First-principles data

Crystal & Symmetry & Method & Remark & Result \\
\hline
Cu$_{3}$Zn$_{3}$In & #107 & r2SCAN & - & unit cell volume 196.6 Å³; number of formula units Z 2; volume per atom 14.04 Å³ \\
Y$_{2}$MnCo$_{3}$ & #194 & r2SCAN & - & conventional cell volume (Z = 2) 197.0 Å³; volume per atom 16.42 Å³ \\
CoZrF6 & R-3 & PBEsol & - & cell volume V (hexagonal axes) 387.5 Å³; number of formula units Z 3 \\
CuSO$_{4}$ (copper sulfate) & #82 & MACE-MPA-0 (machine-learned potential) & doubtful: it relaxed to a cell whose proportions differ from the given one's by over 8% & cell volume 173.0 Å³; number of atoms in the cell 12 \\
Pb$_{2}$NbTiO$_{6}$ & #123 & LDA & - & unit cell volume 123.6 Å³; number of atoms in the cell 10; volume per atom 12.36 Å³ \\
C26H26Br2N2O3 & P-1 & rVV10 & - & unit cell volume 1205 Å³; number of formula units Z 2 \\
MoCr$_{4}$In & #216 & HSEsol & - & cell volume V (24 atoms) 308.5 Å³; volume per atom 12.85 Å³ \\
TaPt$_{6}$Sn & #123 & r2SCAN & - & volume of the unit cell (8 atoms) 128.3 Å³; volume per atom 16.03 Å³ \\